DFT results

* FeFr2Se2 [Ibam]: r²SCAN+rVV10 effective density of states for holes at T = 300 K 5.2e+20 per cm³, splitting between the top valence band and the next same-spin band 0.00 eV, energy distance to the opposite-spin VBM 0.42 eV
* C20H16Br2CuN8S2 [P-1]: r²SCAN+rVV10 effective density of states for holes at T = 300 K 6e+20 per cm³, splitting between the top valence band and the next same-spin band 0.37 eV, energy distance to the opposite-spin VBM 0.35 eV
* C6H20CuN10 [P-1]: r²SCAN+rVV10 effective density of states for holes at T = 300 K 6.6e+20 per cm³, splitting between the top valence band and the next same-spin band 0.51 eV, energy distance to the opposite-spin VBM 0.35 eV
* PaSc2Li2Se6 [C2/m]: DFT-r2SCAN effective density of states for holes at T = 300 K 1.3e+21 per cm³, splitting between the top valence band and the next same-spin band 1.62 eV, energy distance to the opposite-spin VBM 1.57 eV